DFT results

crystal & symmetry & system & theory & remark & result \\
\hline
Bi$_2$ScO$_4$F & C2/m, #12 & cell parameters taken from Bi$_2$TlO$_4$F & PBEsol & - & lowest optical phonon frequency at Γ (imaginary shown as negative) -43.15 cm⁻¹; mean clamped-ion dielectric constant 6.077; directionally averaged long-wavelength refractive index 2.465 \\
RuN2 & Pnnm & at 6 GPa & PET-OMAD-S (machine-learned potential) & - & lowest optical phonon frequency at Γ (imaginary shown as negative) 174.2 cm⁻¹ \\
AgCuSn & P-6m2, #187 & - & HSE06 & - & lowest optical phonon frequency at Γ (imaginary shown as negative) 11.88 cm⁻¹ \\
InAl$_2$B$_2$N$_5$ & Imm2, #44 & [001] axis strained uniaxially by -1.5% & HSE06 & - & lowest optical phonon frequency at Γ (imaginary shown as negative) 142.0 cm⁻¹ \\
NiSnO3 & R-3 & -2.25% uniaxial strain along [11-20] & PET-OMat-S (machine-learned potential) & - & lowest optical phonon frequency at Γ (imaginary shown as negative) 138.2 cm⁻¹ \\
Sc$_4$Sb$_3$Se & Cmmm, #65 & - & MACE-MPA-0 (machine-learned potential) & - & lowest optical phonon frequency at Γ (imaginary shown as negative) 62.37 cm⁻¹ \\
Bi4Se4I3Cl & Cm & - & r²SCAN+D3(BJ) & - & lowest optical phonon frequency at Γ (imaginary shown as negative) 15.94 cm⁻¹ \\
MoMn$_2$O$_6$ & P-31m, #162 & - & SevenNet-0 (machine-learned potential) & - & lowest optical phonon frequency at Γ (imaginary shown as negative) -317.6 cm⁻¹ \\
CsCaScF$_6$ & P-6, #174 & - & PET-MAD-S 1.6 (machine-learned potential) & - & lowest optical phonon frequency at Γ (imaginary shown as negative) 66.24 cm⁻¹ \\
Au2AgZn & P4/mmm & - & SOGGA & - & lowest optical phonon frequency at Γ (imaginary shown as negative) 68.76 cm⁻¹ \\
Ca2SrO3 & P-3m1 & - & LDA & - & lowest optical phonon frequency at Γ (imaginary shown as negative) 124.6 cm⁻¹ \\
I$_2$Br & C2, #5 & [010] axis strained uniaxially by +3% & vdW-DF-C09 & - & lowest optical phonon frequency at Γ (imaginary shown as negative) 34.60 cm⁻¹ \\
CoPdNi4 & Cmmm & +2.25% biaxial strain in the (001) plane & PET-OMat-S (machine-learned potential) & - & lowest optical phonon frequency at Γ (imaginary shown as negative) 126.5 cm⁻¹ \\
NbTe & P-6m2, #187 & - & MACE-MPA-0 (machine-learned potential) & - & lowest optical phonon frequency at Γ (imaginary shown as negative) 173.2 cm⁻¹ \\
Zn$_5$S$_3$Te$_2$ & C2, #5 & [010] axis strained uniaxially by -1.5% & Stillinger-Weber (force field) & - & lowest optical phonon frequency at Γ (imaginary shown as negative) 105.0 cm⁻¹ \\
Hg$_6$S$_5$Te & R3, #146 & - & PET-OMat-S (machine-learned potential) & - & lowest optical phonon frequency at Γ (imaginary shown as negative) 20.09 cm⁻¹ \\
AlPO$_4$ & P2$_1$, #4 & +2.4% isotropic strain within the (001) plane & PET-OMat-S (machine-learned potential) & - & lowest optical phonon frequency at Γ (imaginary shown as negative) 17.53 cm⁻¹ \\
C49 HfGe$_2$ & - & -3% isotropic strain within the (010) plane & MACE-MPA-0 (machine-learned potential) & - & lowest optical phonon frequency at Γ (imaginary shown as negative) 75.86 cm⁻¹ \\
GaBP2 & P3m1 & -3% biaxial strain in the (0001) plane & r²SCAN & - & lowest optical phonon frequency at Γ (imaginary shown as negative) 72.65 cm⁻¹ \\
Na$_2$CuAsS$_4$ & I-42m, #121 & cell parameters taken from Na$_2$CuSbS$_4$ & PET-OMat-S (machine-learned potential) & - & lowest optical phonon frequency at Γ (imaginary shown as negative) 72.82 cm⁻¹ \\
CsRbS$_2$ & Pmc2$_1$, #26 & - & PET-OMAD-S+D3(BJ) (machine-learned potential) & - & lowest optical phonon frequency at Γ (imaginary shown as negative) 35.69 cm⁻¹ \\
Heusler MnCo$_2$Ge & - & -4.5% isotropic strain within the (001) plane & PBEsol & - & lowest optical phonon frequency at Γ (imaginary shown as negative) 206.2 cm⁻¹ \\
MgHg$_5$Se$_4$Te$_2$ & P3m1, #156 & +2% isotropic strain within the (0001) plane & SG4 & - & lowest optical phonon frequency at Γ (imaginary shown as negative) 14.53 cm⁻¹ \\
Mn6InGaC2 & Fm-3m & +2% uniaxial strain along [001], other dimensions held & r²SCAN & - & lowest optical phonon frequency at Γ (imaginary shown as negative) 97.13 cm⁻¹ \\
MoNi$_2$ & Fd-3m, #227 & cell parameters taken from NbNi$_2$ & HSEsol & doubtful & lowest optical phonon frequency at Γ (imaginary shown as negative) 79.57 cm⁻¹ \\
RbPtO$_6$Cl & P312, #149 & [0001] axis strained uniaxially by -1% & PBEsol & - & lowest optical phonon frequency at Γ (imaginary shown as negative) 68.85 cm⁻¹; mean clamped-ion dielectric constant 5.009; directionally averaged long-wavelength refractive index 2.238; Δn (n$_e$ − n$_o$) -0.847 \\
WH & P63/mmc & -4.5% biaxial strain in the (0001) plane & HSE06 & - & lowest optical phonon frequency at Γ (imaginary shown as negative) 154.9 cm⁻¹ \\
Ca$_3$Se$_2$Te & P-3m1, #164 & under 3 GPa pressure & PBEsol & - & lowest optical phonon frequency at Γ (imaginary shown as negative) 91.25 cm⁻¹; mean κ$_{lat}$ (T = 300 K) 9.326 W/m-K; phonon thermal conductivity κ$_{ph}$ in the plane normal to c at 300 K 9.029 W/m-K; c-axis lattice thermal conductivity at 300 K 9.918 W/m-K; average lattice thermal conductivity of the isotopically pure crystal at 300 K 9.807 W/m-K \\
FeNi$_4$ & I4/m, #87 & - & r²SCAN & - & lowest optical phonon frequency at Γ (imaginary shown as negative) 182.8 cm⁻¹ \\
LiYPdPb & F-43m, #216 & - & BEEF-vdW & - & lowest optical phonon frequency at Γ (imaginary shown as negative) 90.72 cm⁻¹ \\
YLuPSbO$_8$ & I-4m2, #119 & - & SevenNet-0+D3(BJ) (machine-learned potential) & - & lowest optical phonon frequency at Γ (imaginary shown as negative) 75.78 cm⁻¹ \\
WGe$_2$ & I4/mmm, #139 & - & HSE06 & - & lowest optical phonon frequency at Γ (imaginary shown as negative) 168.1 cm⁻¹ \\